At the GGA-PBEsol level, WSn₂ (space group P6₂22, no. 180) shows a cell volume V (Z = 3) of 172.6 Å³.
According to CHGNet 0.3.0 (machine-learned potential), B2 ZrRu has a cell volume V of 35.26 Å³ and a number of atoms in the cell of 2.
According to GFN1-xTB (tight binding), Al₄As₃Sb (space group R3m, no. 160) has a cell volume V (hexagonal axes) of 541.5 Å³ and a number of formula units Z of 3.
At the r²SCAN level, AgZrNO (space group P4/mmm) shows a cell volume V (4 atoms) of 49.23 Å³.
According to GGA-PBEsol, Pb₂ZnSe₂Te (space group I4̄m2, no. 119) has a cell volume V of 404.5 Å³, a number of formula units Z of 2 and a volume per atom of 33.71 Å³.
According to GGA-PBE, PbHg₂Zn₃Se₆ (space group Cm, no. 8) has a cell volume V (Z = 2) of 666.4 Å³.
At the r²SCAN level, AuCu₄In (space group P3m1, no. 156) shows a cell volume V of 87.91 Å³ and a number of atoms in the cell of 6.
At the r²SCAN level, KSrOsTcO₆ (space group F4̄3m, no. 216) shows a cell volume V (Z = 4) of 485.2 Å³.
According to r²SCAN, AgCd₃Zr₃F₂₀ (space group P6₃/m, no. 176) has a cell volume V (Z = 2) of 812.2 Å³.
At the r²SCAN level, Pd₄AuHg₂Sn (space group P4/mmm, no. 123) shows a cell volume V of 137.3 Å³, a number of atoms in the cell of 8 and a volume per atom of 17.16 Å³.
At the GGA-PBEsol level, K₂LiAgPbO₄ (space group Cm, no. 8) shows a cell volume V of 277.4 Å³, a number of formula units Z of 2 and a volume per atom of 15.41 Å³.
According to GGA-PBE, CsYZnTe₃ (space group Cmcm, no. 63) has a cell volume V (Z = 4) of 902.9 Å³.